Calculated properties

Bi3GaS3Te2Se in Pm; r2SCAN+rVV10; enthalpy of mixing ΔH_mix from the Pm end members Bi3GaS3Te3 and Bi3GaS3Se3: -0.244 meV atom⁻¹
Ca2MgRuO6 in P21/c; r2SCAN; 46 component of the elastic stiffness tensor in Voigt notation: 1.0 GPa
Li5Au5Ge2 in R-3m; r2SCAN; DOS at the Fermi level: 0.28 per eV per atom
LiCdPO4 in Pnma; HSE06; theoretical minimum direct energy gap: 5.24 eV; theoretical band gap in the presence of spin-orbit coupling: 5.21 eV